When La2Al3Th2Si3O5 [No. 166] is calculated with Meep, on r²SCAN, the wire-grid extinction ratio at 365 nm is 29.8 dB and the wire-grid transmittance at 365 nm is 65 %.
When Gd2Mo4O15 (gadolinium molybdenum oxide) [No. 2] is calculated with Meep, on r²SCAN+U with the gap of HSE06, the wire-grid extinction ratio at 365 nm is 0.0 dB and the wire-grid transmittance at 365 nm is 96 %.